| Compound | Symmetry | Functional | Electron band mass [m0] |
|---|---|---|---|
| K4HBrCl2 | #10 | r2SCAN+rVV10 | 0.98 |